| formula | space group | theory | result |
|---|---|---|---|
| IrSiS | P2$_{1}$ | r²SCAN | largest longitudinal e 0.22 C/m²; largest longitudinal d 0.7 pC/N; largest shear d 1.5 pC/N; size of hydrostatic d 0.5 pC/N; largest longitudinal g 4.3 mV m/N; largest thickness coupling k2 0.1 % |
| Pt$_{2}$CuGa | Cmmm | r²SCAN | density of states within about 0.2 eV of the Fermi level 0.288 states/eV per atom; mean Fermi velocity 8.045 10⁵ m/s; shear modulus (Hill average) 69.20 GPa; Young's modulus (Hill average) 187.2 GPa; Drude plasma energy (mean over directions) 6.226 eV; resistivity times mean free path, ρλ (mean over directions) 10.85 10⁻¹⁶ Ω m² |